Formula, Symmetry, System, Method, Remark, Result
rock-salt SmTe, Fm-3m, 4f electrons in the valence, DFT (PBE), -, orientation-averaged shear modulus G 24.0 GPa; isotropic Young's modulus 58.8 GPa; Poisson's ratio of a randomly oriented polycrystal 0.224; elastic stiffness constant C11 97.5 GPa; elastic stiffness constant C12 4.5 GPa; elastic stiffness constant C13 4.5 GPa
thortveitite-type Sc2Ge2O7, C2/m, "Cl on O's site, site 2c at 0 0 0.5, in the growth that favours it most", r2SCAN with HSE06 band edges, "further charges may be stable; The perfect crystal gains by a distortion that a defect or a carrier set off in another calculation, so it is probably unstable at 0 K, and these numbers are for the undistorted form", E_form (E_F at midgap) 0.86 eV